Q: What does r2SCAN+U give for tetragonal CrGaMgO4 (space group P4122)?
A: The ab-plane hole mass is 12 m_e and the hole mass parallel to the c-axis is 21 m_e.

Task: estimate the r2SCAN+rVV10 result for monoclinic SnPbGeTe3 (space group Cm).
Answer: formation energy -0.25 eV/atom

Task: estimate the GGA-PBEsol result for orthorhombic CuTiZr (space group Cmmm).
Answer: calculated bandgap 0.00 eV

Task: estimate the r2SCAN with hybrid band edges result for a-Hf0.5Nb0.5O1.64N0.41 deposited on GaN (remark: a learned potential made the glass; this method failed a lab check: barrier for electrons).
Answer: CBO (Hf0.5Nb0.5O1.64N0.41 relative to GaN) 0.391 eV

Q: What does HSE06 give for monoclinic Sc2CeK3S6 (space group C2/m)?
A: The calculated minimum direct band gap is 2.72 eV.

Task: estimate the HSE06 result for monoclinic zirconium selenite (space group P21/c).
Answer: calculated minimum direct band gap 5.33 eV and calculated E_gap with SO coupling 5.31 eV

Q: What does HSE06 give for Ti4Ni4In2SbAs (space group I-4)?
A: The lowest zone-center optical phonon frequency (negative if imaginary) is 105.6 cm-1.

Task: estimate the r²SCAN result for orthorhombic ZnPdMg (space group Cmcm).
Answer: imaginary dielectric function ε2 (interband only) at 3 eV 7.7 and imaginary dielectric function ε2 (interband only) at 5 eV 5.2

Q: What does r²SCAN give for the (010) surface of CuHgO2 (space group C2/m) (9.0 Å film)?
A: The net magnetization is 0.08 Bohr magnetons per atom.

Task: estimate the r2SCAN+rVV10 result for trigonal PaTlCsCl6 (space group P-31c).
Answer: magnetic polarization J 0.037 T

Task: estimate the r²SCAN result for orthorhombic lanthanum scandate.
Answer: bulk modulus B0 167 GPa

Q: What does r²SCAN give for orthorhombic Ge3O4 (space group Pbam)?
A: The bulk modulus B0 is 77 GPa.

Q: What does r2SCAN+U give for rhombohedral ULiF6 (space group R-3)?
A: The crystallographic density Dx is 5.28 g/cc and the decomposition energy ΔEd (compound minus competing phases) is -66 meV atom⁻¹.

Q: What does r2SCAN+rVV10 give for triclinic CdGaF5·7H2O (space group P-1)?
A: The me* is 0.52 m_e.

Q: What does r2SCAN+rVV10 give for PtSTe/WS2 bilayer?
A: The binding energy per unit area is 16.15 meV/Å², the interlayer separation is 3.625 Å and the potential step due to the interface dipole is -0.097 eV.

Q: What does r²SCAN give for a neutral Cu vacancy in ZrPtCu4 (space group F-43m)?
A: The change in net spin moment caused by a single vacancy is 0.00 Bohr magnetons.